Simulation summary

DFT (PBEsol) gives rock-salt AlAs (space group Fm-3m) a unit cell volume of 144.8 Å³ and a number of formula units Z of 4.
r2SCAN meta-GGA gives LaZr4SbN2 (space group Cmcm) a unit cell volume (32 atoms) of 635.8 Å³.
DFT (PBEsol) predicts that hexagonal Ta4SiC2Sb (space group P-6m2) has a unit cell volume of 115.8 Å³ and a number of atoms in the cell of 8.
r²SCAN+rVV10 predicts that orthorhombic Cs4Au3NH2 (space group Amm2) has a conventional cell volume (Z = 2) of 565.4 Å³.
r²SCAN+U+rVV10 gives monoclinic MgMn3AsCl5 (space group P21/m) a unit-cell volume of 437.4 Å³ and a number of formula units Z of 2.
r²SCAN+U gives hexagonal BeNiO3 (space group P63/mmc) a unit cell volume of 91.90 Å³ and a number of formula units Z of 2.
r²SCAN+rVV10 predicts that tetragonal Cd3ZnAl8Te16 (space group P-4) has a cell volume (28 atoms) of 891.0 Å³ and a volume per atom of 31.82 Å³.
r²SCAN+rVV10 predicts that monoclinic Sc3CNCl2 (space group P2/m) has a cell volume V (14 atoms) of 222.5 Å³ and a volume per atom of 15.89 Å³.